Computed values

According to PBE+D4, monazite-type BiPO4 [P21/c] has a unit cell volume of 302.8 Å³, a number of atoms in the cell of 24 and a volume per atom of 12.62 Å³.

At the r2SCAN+rVV10 level, La3Te2I2 [R-3m] shows a unit cell volume (hexagonal axes, 21 atoms) of 781.4 Å³.

According to r2SCAN+rVV10, BaY3Te4 [R-3m] has a unit cell volume (hexagonal axes, Z = 3) of 772.3 Å³ and a volume per atom of 32.18 Å³.

According to r2SCAN+D3(BJ), Sn5GeAs6 [Cm] has a unit cell volume of 652.4 Å³ and a number of formula units Z of 2.

At the HSE06 level, Ag2I4BrCl [#6] shows a unit cell volume of 304.0 Å³ and a number of formula units Z of 1.

At the PBEsol level, WMo2 [#69] shows a unit cell volume of 185.9 Å³ and a number of formula units Z of 4.

At the r2SCAN+rVV10 level, RbTlAu2I4 [#10] shows a unit cell volume of 307.0 Å³, a number of formula units Z of 1 and a volume per atom of 38.37 Å³.

At the PBEsol level, Ba2HgFeS4 [#123] shows a unit cell volume (Z = 1) of 218.3 Å³.